{"formula": "orthorhombic Na5WO4N", "sg": "Cmc2_1", "xc": "r2SCAN meta-GGA", "highest polar longitudinal frequency [cm-1]": 971}
{"formula": "tetragonal ScHfZrIn", "sg": "P4/nmm", "xc": "r2SCAN meta-GGA", "log moment slope with log volume": 4.36, "hydrostatic bulk modulus [GPa]": 87.3}
{"formula": "monoclinic Ca4Ga2Sn5", "sg": "P2/m", "xc": "r2SCAN meta-GGA", "width of hyperbolic range [eV]": 0.00, "mean interband ε2 from 800 to 2500 nm": 49}
{"formula": "cubic TiC(100) on an orthorhombic Sb2S3(100) substrate", "xc": "r2SCAN+rVV10", "shortest distance across [Å]": 1.75, "interface dipole [eV]": 0.0230}